Computed values

crystal, symmetry, method, result
Nb₁₂WMn₃, "Fm-3, No. 202", r2SCAN meta-GGA, ρ 8.72 g/cc; decomposition energy (negative if stable) 20 meV/atom; E_coh per atom 5.93 eV atom⁻¹; electronic density of states at the Fermi level N(EF) 0.74 per eV per atom
CaC₇, "Cmmm, No. 65", DFT (PBEsol), ρ 2.46 g/cc; decomposition energy (negative if stable) 11 meV/atom; electronic density of states at the Fermi level N(EF) 0.24 per eV per atom